When tetragonal Mn2ZrB2 (I4/mmm, #139) is calculated with DFT-LDA, the electronic DOS in a window of about ±0.2 eV centered on the Fermi energy is 0.796 states/eV per atom, the spin polarization near the Fermi level is 49.59 % and the maximum site-projected spin moment is 1.112 Bohr magnetons.

When monoclinic IrAlSr4O8 (P21/c, #14) is calculated with r2SCAN meta-GGA, the average Bader charge of Sr is 1.61 e, the average Bader charge of Al is 2.54 e, the average Bader charge of Ir is 2.00 e and the average Bader charge of O is -1.37 e.

When BaCe2O4 (Pnma) (at 300 K) is calculated with r2SCAN+U, the κ-weighted median phonon group velocity for transport along the most conductive direction is 1.7 km/s and the median τ_ph (heat carriers, highest-κ direction) is 3.9 ps.

When a random solid solution of ZnSn0.375Si0.625As2 (I-42d, #122) is calculated with HSE06 hybrid DFT, the calculated band gap in the presence of spin-orbit coupling is 1.45 eV.

We ran r2SCAN meta-GGA on tetragonal Cu2MgNd2 (P4/mbm, #127) and found that its Cu NQCC (absolute value) is 23.7 MHz and its maximum copper nuclear quadrupole resonance (NQR) frequency is 12.2 MHz.

We ran r2SCAN meta-GGA on tetragonal ScCu4S4 (I-42m, #121) and found that its real part of the dielectric function at 633 nm is 6.5 and its imaginary relative permittivity (2nk) at 633 nm is 0.73.

When orthorhombic Al5Au7Y (Imm2, #44) is calculated with r2SCAN meta-GGA, the resistivity × MFP, worst axis is 29.5 ×10⁻¹⁶ Ω m².

We ran G₀W₀@HSE06 on orthorhombic K2ZnO3 (Cmc21, #36) and found that its lowest direct QP gap from one-shot GW starting from HSE06 is 5.59 eV and its E_g^dir − E_g (HSE06+G0W0) is 0.07 eV.

When tetragonal AlPt2YSi (P4/nmm, #129) is calculated with r2SCAN meta-GGA, the D(E_F) is 0.52 per eV per atom.

When monoclinic ZnCu2Te3 (Cc, #9) is calculated with r2SCAN+rVV10, the E_f is -0.17 eV atom⁻¹.

We ran r2SCAN meta-GGA on tetragonal Zn2AuCu (I-4m2, #119) and found that its resistivity × MFP, worst axis is 13.8 ×10⁻¹⁶ Ω m².

When rhombohedral NiInO3 (R3c, #161) is calculated with MGGAC, the total magnetic moment per atom is 0.20 Bohr magnetons per atom.

When KNaHfF6 (P312) is calculated with DFT (PBEsol), the mean atomic volume is 17.7 Å^3/atom.

When cubic lutetium aluminium garnet (Ia-3d, #230) is calculated with r2SCAN meta-GGA, the specific heat capacity at 300 K is 0.414 J/g·K.

When orthorhombic Zr2NbC (Cmcm, #63) ((010) biaxial strain, ε = +1%) is calculated with PET-OMat-S (machine-learned potential), the lowest zone-center optical phonon frequency (negative if imaginary) is 16.46 1/cm.

When UZn2Ge2 (I4/mmm) is calculated with DFT-LDA, the electronic DOS in a window of about ±0.2 eV centered on the Fermi energy is 1.293 states/eV per atom, the spin polarization near the Fermi level is 68.83 % and the maximum site-projected spin moment is 1.922 Bohr magnetons.